Computed values

formula	symmetry	system	theory	remark	result
Cd6S5Se	P1	P-for-S substitution (site 5 of 5), 1 in 10	LDA	doubtful	M_tot per cell 0.149 μB; largest local spin magnetic moment μ_spin 0.073 μB
R-phase BiFeO3	-	Be-for-Bi substitution, 1 in 8	PBEsol+SOC	-	M_tot per cell 0.997 μB; largest local spin magnetic moment μ_spin 3.622 μB; maximum magnitude of the site-projected orbital moment 0.026 μB
Ti3Pd5	P4/mmm	Cr-for-Ti substitution (next to 10 Pd and 4 Ti), 1 in 12	GGA-PBEsol	doubtful	M_tot per cell 2.347 μB
TiPtSi	Pnma	Mn-for-Pt substitution, 1 in 8	rMS-RPBEl	-	M_tot per cell 3.009 μB; largest local spin magnetic moment μ_spin 2.709 μB
UV2O6	P-31m	Nb substituting for V, 25% Nb	PBEsol+SOC	-	M_tot per cell 7.466 μB; largest local spin magnetic moment μ_spin 1.708 μB; maximum magnitude of the site-projected orbital moment 1.452 μB
YAsS	Pnma	P substituting for S, 1 in 16	r2SCAN+D3(BJ)	doubtful	M_tot per cell 1 μB
GdSnO	P4/nmm	neutral Gd vacancy, 24-atom cell	r2SCAN+SOC	-	M_tot per cell 48.2 μB; largest local spin magnetic moment μ_spin 6.722 μB; maximum magnitude of the site-projected orbital moment 0.003 μB
VSe	Cmcm	Na-for-vanadium substitution, 1 in 16	GGA-PBEsol	doubtful: the moment doesn't fit the electron count, so bands are partly filled on this k-mesh	M_tot per cell 2.74 μB; largest local spin magnetic moment μ_spin 2.108 μB
ZnWO4	P2/c	Sb substituting for Zn, 1 in 4	GAM	-	M_tot per cell 1 μB; largest local spin magnetic moment μ_spin 0.291 μB
α-cristobalite GeO2	P41212	neutral Ge vacancy, 24-atom cell	optB86b-vdW	-	M_tot per cell 4 μB; largest local spin magnetic moment μ_spin 0.797 μB
KTiPSe5	P-1	neutral P-on-Se antisite (site 4 of 4), 32-atom cell	TASK	-	M_tot per cell 1 μB; largest local spin magnetic moment μ_spin 0.347 μB
scheelite-type YVO4	-	Fe-for-vanadium substitution, 1 in 4	r²SCAN	-	M_tot per cell 2.998 μB; largest local spin magnetic moment μ_spin 2.301 μB
RbAsO2	Pbcm	neutral Rb-site vacancy, 32-atom cell	AM05	-	M_tot per cell 1 μB; largest local spin magnetic moment μ_spin 0.168 μB
CdZn2S2Se	Cm	Ag-for-Cd substitution (next to 4 S), 1 in 6	GGA-PBEsol	doubtful	M_tot per cell 0.161 μB; largest local spin magnetic moment μ_spin 0.025 μB
Hf3Fe2In	P4/mmm	neutral native Hf interstitial, 24-atom cell	GGA-PBEsol	doubtful	M_tot per cell 0.302 μB; largest local spin magnetic moment μ_spin 0.152 μB
Sn5Ge5Si2	P3m1	Al substituting for Ge (site 1 of 5), 1 in 15	HISS	doubtful	M_tot per cell 0.500 μB; largest local spin magnetic moment μ_spin 0.037 μB
Sr4BiBr5	C2/m	neutral Br-site vacancy (site 2 of 3), 30-atom cell	r²SCAN	-	M_tot per cell 1 μB; largest local spin magnetic moment μ_spin 0.036 μB
AlBN2	C222	O-for-N substitution (next to 4 B), under +3% of biaxial strain in the (110) plane ({100} on the underlying cubic axes), 1 in 16	GGA-PBEsol	doubtful	M_tot per cell 0.088 μB; largest local spin magnetic moment μ_spin 0.001 μB
Ca3Ga2O6	I4/mmm	N substituting for O (2-fold site), 16.7% N	LDA	-	M_tot per cell 1 μB; largest local spin magnetic moment μ_spin 0.529 μB
ordered BaSe0.25Te0.75	Cmmm	neutral Te-site vacancy (site 2 of 2), 32-atom cell	GGA-PBEsol	doubtful: the moment doesn't fit the electron count, so bands are partly filled on this k-mesh	M_tot per cell 1.219 μB; largest local spin magnetic moment μ_spin 0.030 μB
InAs	-	Na-for-In substitution, 1 in 16	r²SCAN	doubtful: the moment doesn't fit the electron count, so bands are partly filled on this k-mesh	M_tot per cell 0.889 μB; largest local spin magnetic moment μ_spin 0.097 μB
β-HfMo2O8	-	P-for-O substitution (3-fold site), 1 in 32	r²SCAN	-	M_tot per cell 1 μB; largest local spin magnetic moment μ_spin 0.446 μB
SiC2N4	Pn-3m	Ga-for-Si substitution, 1 in 8	r²SCAN	-	M_tot per cell 1 μB; largest local spin magnetic moment μ_spin 0.039 μB
ZnV2O4	I41/amd	Mg substituting for V, 1 in 8	HSE06	-	M_tot per cell 1 μB; largest local spin magnetic moment μ_spin 1.596 μB